r2SCAN+rVV10 with HSE06 band edges gives t-HfO2(100)/tetragonal MgF2(110) a valence offset (film less substrate) of 2.61 eV and a conduction offset (film less substrate) of -0.713 eV.

r2SCAN+rVV10 with HSE06 band edges predicts that β-SiB3(010)/tetragonal GeO2(110) has a valence offset (film less substrate) of 1.59 eV and a conduction offset (film less substrate) of 0.0288 eV.

r2SCAN+rVV10 with HSE06 band edges gives cubic Ba2MgWO6(111)/hexagonal InGaO3(0001) a valence offset (film less substrate) of 2.96 eV and a conduction offset (film less substrate) of 3.95 eV.

r2SCAN+rVV10 with HSE06 band edges predicts that cubic Rb2Se(110)/cubic MgAl2O4(110) has a valence offset (film less substrate) of 1.63 eV and a conduction offset (film less substrate) of -3.01 eV.

r2SCAN+rVV10 with HSE06 band edges predicts that cubic Ge(110)/rhombohedral SrZrN2(10-14) has a valence offset (film less substrate) of 1.27 eV and a conduction offset (film less substrate) of 0.792 eV.

r2SCAN+rVV10 with HSE06 band edges gives P63/mmc GaS(0001) on Immm LiC(011) a valence offset (film less substrate) of 0.0242 eV and a conduction offset (film less substrate) of -2.34 eV.

HSE predicts that cubic GaP(110)/tetragonal ZnSnP2(110) (remark: not checked against measurements) has a valence offset (film less substrate) of -0.20 eV and a conduction offset (film less substrate) of 0.30 eV.

r2SCAN+rVV10 with HSE06 band edges gives Cmcm CaSO4(010) on P21/m Zn3Mo2O9(10-2) a valence offset (film less substrate) of -0.630 eV and a conduction offset (film less substrate) of 3.18 eV.